compound  symmetry  theory  volume of the conventional unit cell (hexagonal axes, Z = 3) [Å³]
trigonal Ti2C  R-3m, No. 166  DFT-r2SCAN  118.7